compound, case, theory, maximum strain on full Li insertion [%], average voltage V_ave on Li uptake [V], gravimetric capacity when filled with Li [mAh/g]
zircon-type LaO4V, element: Li, r²SCAN, 1.9, 1.26, 103